compound & symmetry & case & theory & calculated VBM–CBM gap [eV] & measured \\
\hline
A15-type V3Ge & - & uniaxial strain ∥ [110]: -2.4% & HISS & 0.00 & unstrained V3Ge (A15, Pm-3n): band gap = 0 eV (a metal, no gap) \\
palladium thorium telluride (PdThTe2) & P3m1, trigonal & - & DFT-HSE06 & 1.28 & - \\